Task: estimate the HSE06 result for As1 Ge1 La2 Pd2 (#187) (at p = 2 GPa).
Answer: lowest q = 0 optical phonon frequency ν_opt (minus sign if imaginary) 38.11 cm⁻¹

Task: estimate the r2SCAN shifted to the HSE06 gap result for Al1 Na1 Np1 O5 (#15).
Answer: direct absorption onset at α = 1 μm⁻¹ 4.43 eV, theoretical blueshift of the absorption onset from the bandgap 0.69 eV, direct absorption onset at α = 10 μm⁻¹ 4.61 eV, coefficient of direct absorption for 589 nm light 0.00 per μm and theoretical maximum power conversion efficiency of a 0.5 μm thick solar cell from direct absorption 0.0 %